Simulation summary

We ran GGA-PBEsol on Sn$_2$Ge$_3$SiN$_8$ (Cm, No. 8) (remark: without LO-TO splitting) and found that its top zone-centre optical mode is 862 1/cm.

Experimentally, unstrained Ta (Im-3m) has a resistivity of 12.45 μΩ cm (293 K) and an electron–phonon coupling constant of 0.65 (by McMillan's formula, from Tc and Debye temperature, mu* = 0.13). Experimentally, unstrained Ta (body-centered cubic, Im-3m) has a resistivity of 13.5 μΩ cm (293 K). When Ta (Im-3m) (+3% biaxial strain in the (001) plane) is calculated with r²SCAN, the phonon-induced electrical resistivity parallel to the basal plane at 300 K is 18.64 μΩ-cm, the ρ$_{ph}$(300 K) along c is 16.10 μΩ-cm, the electron-phonon interaction constant lambda is 1.155 and the electron mean free path λ (300 K) is 2.919 nm.

We ran r²SCAN on LiTi$_2$Ru$_3$ (P$\bar{3}$m1, No. 164) and found that its V/N is 13.7 A^3/atom.

We ran HSE on Sr2(BN2)(N3) (R-3m) and found that its theoretical direct gap E$_g$^dir is 3.69 eV.